DFT results

According to LDA, CsRb2RhF6 [R-3] has a K0 of 38 GPa.
According to r²SCAN, TbGa3 [#221] has a K0 of 74 GPa.
At the r²SCAN level, CaPb3 [#221] shows a K0 of 43 GPa.
According to r2SCAN+rVV10, Sr4Te3 [#166] has a K0 of 28 GPa.
At the GGA-PBEsol level, NaGeSb [#186] shows a K0 of 30 GPa.
At the PET-MAD-S 1.6 (machine-learned potential) level, Y2RuIn3 [#194] shows a K0 of 84 GPa.
At the r2SCAN+rVV10 level, IrBr3 [#12] shows a K0 of 27 GPa.
According to r²SCAN, FePt9Zn2 [#123] has a K0 of 240 GPa.
At the r²SCAN level, Mn3FeAsP3 [Pm] shows a K0 of 93 GPa.
At the r2SCAN+rVV10 level, In3AlN4 [#8] shows a K0 of 157 GPa.
According to r2SCAN+rVV10, LaGe3 [R-3m] has a K0 of 73 GPa.
At the r²SCAN level, SrNi2Ir3 [#191] shows a K0 of 195 GPa.
According to r²SCAN, ZnSnO2 [#12] has a K0 of 48 GPa.
According to PET-OMat-S (machine-learned potential), Ir4CoPtNi2 [#115] ((1+1) SL) has a K0 of 262 GPa.
At the PET-OMAD-S (machine-learned potential) level, Ru5Pt4 [#139] shows a K0 of 295 GPa.
Experimentally, N2O4 (ionic nitrosonium nitrate, orthorhombic, Pna21) has a bulk modulus of 42.3 GPa (298 K, Vinet fit, extrapolated to zero pressure, X-ray diffraction compression). According to r2SCAN+rVV10, N2O4 [#14] has a K0 of 13 GPa.
At the r²SCAN level, SrRu2O6 [#193] shows a K0 of 105 GPa.
At the r²SCAN level, TaNi3Al2 [#123] shows a K0 of 194 GPa.
According to GGA-PBEsol, Nb2Ga [I4/mmm] has a K0 of 173 GPa.
At the r²SCAN level, RbAlO2 [#227] shows a K0 of 101 GPa.
At the r2SCAN+D4 level, As2TeS6 [C2/m] shows a K0 of 38 GPa.
At the r²SCAN level, Hf6NS [#148] shows a K0 of 138 GPa.
At the r²SCAN level, Sc2S [#164] shows a K0 of 79 GPa.
At the PET-OMat-S (machine-learned potential) level, HfPdNiAl [#187] shows a K0 of 151 GPa.